DFT results

formula, symmetry, method, result
Ga4RhLaGe2, "P4/mmm, No. 123", DFT (r2SCAN), energy above the convex hull 23 meV atom⁻¹; E_coh per atom 4.11 eV atom⁻¹; N(E_F) 0.29 per eV per atom; Sommerfeld parameter γ from the bare DOS at E_F 5.44 mJ/(mol K²); theoretical density 7.28 g/cm3
Zn2MgTeO6, "C2/c, No. 15", DFT (r2SCAN), S_vib(50 K) 10 J/(mol K); S_vib(100 K) 41 J/(mol K); S_vib(200 K) 113 J/(mol K); S_vib(298 K) 179 J/(mol K); S_vib(600 K) 326 J/(mol K); S_vib(1000 K) 447 J/(mol K)
Tc2Er, "P63/mmc, No. 194", DFT (r2SCAN), energy above the convex hull 0.0 meV atom⁻¹; N(E_F) 1.12 per eV per atom; Sommerfeld parameter γ from the bare DOS at E_F 7.89 mJ/(mol K²); theoretical density 11.21 g/cm3
Sm2O2Se, "P-3m1, No. 164", DFT (r2SCAN), S_vib(50 K) 11.0 J/(mol K); S_vib(100 K) 41.0 J/(mol K); S_vib(200 K) 95.5 J/(mol K); S_vib(298 K) 136.5 J/(mol K); S_vib(600 K) 217.0 J/(mol K); S_vib(1000 K) 279.5 J/(mol K)
NiLaAs2, "I-4m2, No. 119", DFT (r2SCAN), energy above the convex hull 42 meV atom⁻¹; E_coh per atom 4.61 eV atom⁻¹; N(E_F) 0.41 per eV per atom; Sommerfeld parameter γ from the bare DOS at E_F 3.84 mJ/(mol K²); theoretical density 7.03 g/cm3
Sn2NiSrGe, "I4mm, No. 107", PBEsol+DMFT, electronic specific heat coefficient 3.585 mJ/(mol K²)
AlAuAg2, "C2/m, No. 12", DFT (r2SCAN), energy above the convex hull 74 meV atom⁻¹; E_coh per atom 3.33 eV atom⁻¹; N(E_F) 0.24 per eV per atom; Sommerfeld parameter γ from the bare DOS at E_F 2.28 mJ/(mol K²); theoretical density 10.99 g/cm3; formation energy per atom including spin-orbit coupling -0.143 eV atom⁻¹
Ir2ZnSn2, P-3m1, DFT (r2SCAN), energy above the convex hull 47 meV atom⁻¹; E_coh per atom 4.68 eV atom⁻¹; N(E_F) 0.36 per eV per atom; Sommerfeld parameter γ from the bare DOS at E_F 4.20 mJ/(mol K²); theoretical density 12.62 g/cm3; formation energy per atom including spin-orbit coupling -0.209 eV atom⁻¹